When Bi4S5Te (No. 12) is calculated with HSE06 hybrid DFT, the volume is 32.0 Å³ per atom.
When Lu3Mg2S8V (No. 166) is calculated with r2SCAN meta-GGA, the net magnetic moment is 0.00 μB per atom.
When Na3Bi3PaSe8 (R-3m) is calculated with r²SCAN+rVV10, the nearest neighbours (Pa–Se) is 2.88 Å, the nearest neighbours (Bi–Se) is 2.94 Å and the nearest neighbours (Na–Se) is 3.00 Å.
We ran r2SCAN meta-GGA on P6Rh7Sr4 (No. 229) and found that its mean Bader basin volume (Sr) is 15.7 Å³, its mean Bader basin volume (Rh) is 18.2 Å³ and its mean Bader basin volume (P) is 18.6 Å³.
We ran PET-OMat-S (machine-learned potential) on MgN2Sc6Zn (No. 155) (remark: doubtful) and found that its volume is 17.8 Å³ per atom.
When B4BiAsSb2 (Amm2) (+0.8% biaxial strain in the (001) plane) is calculated with B3PW91, the computed smallest direct gap is 1.546 eV and the median energy of the optical transitions is 5.819 eV.
When CHf2Sn MAX phase (No. 194) (+4.5% [1-100]/[0001] shear strain) is calculated with OFR2, the density of states within about 0.2 eV of the Fermi level is 0.380 states/eV per atom.
We ran r²SCAN+U on FeO8W2Y (No. 2) and found that its shear modulus is 67 GPa and its Young's modulus is 176 GPa.
When BiK2S2SbTe2 (No. 6) (superlattice with 1/1 periodicity) is calculated with DFT (PBEsol), the mean electron effective mass is 0.18 electron masses.
We ran r2SCAN meta-GGA on Sc2RhSi2 (C2/m) and found that its volume is 17.0 Å³ per atom.
When CsN3 (cesium azide) (No. 166) is calculated with DFT-LDA, the lowest optical phonon at the zone centre (negative if imaginary) is 124.9 cm⁻¹.
When Ir7In (Fm-3m) is calculated with PET-MAD-S 1.6 (machine-learned potential), the shear modulus (Hill average) is 156.3 GPa, the Young's modulus (Hill average) is 393.1 GPa, the elastic constant C11 is 422.7 GPa, the elastic constant C12 is 193.2 GPa, the elastic constant C44 is 192.3 GPa and the Poisson's ratio (Hill average) is 0.257.
When FeLa (No. 166) is calculated with r²SCAN+rVV10, the absorption of a small sphere in water (400 to 700 nm) is 15 μm²/μm³ and the absorption of a small sphere in water (700 to 1350 nm) is 4.8 μm²/μm³.
When F16GeSn6 (No. 15) is calculated with r²SCAN+rVV10, the formation energy is -2.52 eV per atom.
We ran r2SCAN meta-GGA on GeS3Sc4 (No. 166) and found that its computed band gap is 0.00 eV.
When CaMgNi4 (No. 216) is calculated with revTPSS, the density is 6.03 g/cm³ and the states at Fermi level is 1.29 per eV per atom.